Calculated properties

Q: What does r2SCAN meta-GGA give for CsAlF4 (P-62m, No. 189)?
A: The electronic permittivity is 2.08, the ionic permittivity is 4.01, the refractive index is 1.44, the birefringence is 0.023, the reflectance below the gap is 0.033 and the electronic polarisability is 6.08 Å³ per formula unit.

Task: estimate the r2SCAN and r2SCAN+rVV10 result for Ga3AsSe3 (Cm, No. 8).
Answer: electronic permittivity 7.95, ionic permittivity 3.25, refractive index 2.82, birefringence 0.061, reflectance below the gap 0.227 and electronic polarisability 28.1 Å³ per formula unit

Task: estimate the HSE06 hybrid DFT result for SrZnF6 (P-1, No. 2).
Answer: electronic permittivity 3.07, refractive index 1.75, birefringence 0.714, reflectance below the gap 0.075 and electronic polarisability 10.2 Å³ per formula unit

Q: What does HSE06 hybrid DFT give for SnWO4 (P213)?
A: The electronic permittivity is 3.87, the refractive index is 1.97, the birefringence is 0.000, the reflectance below the gap is 0.106 and the electronic polarisability is 11.6 Å³ per formula unit.

Q: What does r2SCAN and r2SCAN+rVV10 give for BaYAgTe3 (Cmcm, No. 63)?
A: The electronic permittivity is 7.88, the ionic permittivity is 7.61, the refractive index is 2.81, the birefringence is 0.151, the reflectance below the gap is 0.225 and the electronic polarisability is 32.0 Å³ per formula unit.

Q: What does r2SCAN meta-GGA give for PdO2 (Pnnm)?
A: The electronic permittivity is 21.0, the ionic permittivity is 1.90, the refractive index is 4.59, the birefringence is 0.112, the reflectance below the gap is 0.412 and the electronic polarisability is 6.51 Å³ per formula unit.

Q: What does HSE06 hybrid DFT give for CaRuO4 (I4_1/amd, No. 141)?
A: The electronic permittivity is 3.54, the refractive index is 1.88, the birefringence is 0.144, the reflectance below the gap is 0.094 and the electronic polarisability is 9.68 Å³ per formula unit.

Q: What does HSE06 hybrid DFT give for BaFeSn2F8 (P-1, No. 2)?
A: The electronic permittivity is 2.86, the refractive index is 1.69, the birefringence is 0.066, the reflectance below the gap is 0.066 and the electronic polarisability is 17.8 Å³ per formula unit.

Q: What does r2SCAN meta-GGA give for In2GaF5 (P4/mmm) (remark: has imaginary modes)?
A: The electronic permittivity is 3.10, the refractive index is 1.76, the birefringence is 0.081, the reflectance below the gap is 0.076, the electronic polarisability is 14.6 Å³ per formula unit and the highest polar longitudinal frequency is 525 cm-1.

Q: What does HSE06 hybrid DFT give for VN (I4_1md, No. 109)?
A: The electronic permittivity is 31.0, the refractive index is 5.56, the birefringence is 0.200, the reflectance below the gap is 0.483 and the electronic polarisability is 3.68 Å³ per formula unit.

Task: estimate the HSE06 hybrid DFT result for Co(SO4)2 (C2/m, No. 12).
Answer: electronic permittivity 4.01, refractive index 2.00, birefringence 0.933, reflectance below the gap 0.112 and electronic polarisability 16.0 Å³ per formula unit

Q: What does r2SCAN+U and HSE06 give for CaCoAs2O7 (P2_1/c, No. 14)?
A: The electronic permittivity is 3.08, the ionic permittivity is 5.30, the refractive index is 1.75, the birefringence is 0.029, the reflectance below the gap is 0.075 and the electronic polarisability is 14.1 Å³ per formula unit.

Task: estimate the r2SCAN and r2SCAN+rVV10 result for HgZnSe2 (I-42d, No. 122).
Answer: electronic permittivity 8.96, ionic permittivity 7.07, refractive index 2.99, birefringence 0.040, reflectance below the gap 0.249 and electronic polarisability 17.6 Å³ per formula unit

Q: What does HSE06 hybrid DFT give for LaAlWO6 (P312)?
A: The electronic permittivity is 3.90, the refractive index is 1.98, the birefringence is 0.045, the reflectance below the gap is 0.107 and the electronic polarisability is 13.5 Å³ per formula unit.

Q: What does r2SCAN and r2SCAN+rVV10 give for PaOBr3 (C2/m, No. 12)?
A: The electronic permittivity is 4.13, the ionic permittivity is 4.72, the refractive index is 2.03, the birefringence is 0.163, the reflectance below the gap is 0.116 and the electronic polarisability is 17.5 Å³ per formula unit.

Q: What does HSE06 hybrid DFT give for BaSnGe3O9 (P-6c2, No. 188)?
A: The electronic permittivity is 2.92, the refractive index is 1.71, the birefringence is 0.005, the reflectance below the gap is 0.068 and the electronic polarisability is 19.9 Å³ per formula unit.

Q: What does r2SCAN with independent particles and HSE06's gap give for SrGa2S4 (Fddd, No. 70) (on the r2SCAN structure)?
A: The electronic permittivity is 4.84.

Q: What does r2SCAN and HSE06 give for Sr3EuRhO6 (R-3c, No. 167)?
A: The electronic permittivity is 4.28, the ionic permittivity is 10.2, the refractive index is 2.07, the birefringence is 0.235, the reflectance below the gap is 0.121 and the electronic polarisability is 19.8 Å³ per formula unit.

Task: estimate the HSE06 hybrid DFT result for CaP4 (P2_1/c, No. 14).
Answer: electronic permittivity 7.32, refractive index 2.71, birefringence 0.421, reflectance below the gap 0.212 and electronic polarisability 18.8 Å³ per formula unit

Task: estimate the HSE06 hybrid DFT result for Ag2WS4 (P-42m, No. 111).
Answer: electronic permittivity 4.67, refractive index 2.16, birefringence 0.205, reflectance below the gap 0.135 and electronic polarisability 23.8 Å³ per formula unit

Q: What does HSE06 hybrid DFT give for Ba2Sc2O5 (P4/mmm, No. 123)?
A: The electronic permittivity is 3.88, the refractive index is 1.97, the birefringence is 0.012, the reflectance below the gap is 0.107 and the electronic polarisability is 16.5 Å³ per formula unit.

Q: What does r2SCAN+U and HSE06 give for Zn2VO4 (Imma, No. 74)?
A: The electronic permittivity is 4.68, the ionic permittivity is 14.5, the refractive index is 2.16, the birefringence is 0.221, the reflectance below the gap is 0.135 and the electronic polarisability is 9.72 Å³ per formula unit.

Task: estimate the HSE06 hybrid DFT result for MgHf2O5 (Cmcm).
Answer: electronic permittivity 3.39, refractive index 1.84, birefringence 0.058, reflectance below the gap 0.088 and electronic polarisability 11.2 Å³ per formula unit

Task: estimate the BLYP result for La2MgTiO6 (P21/c).
Answer: electronic permittivity 5.06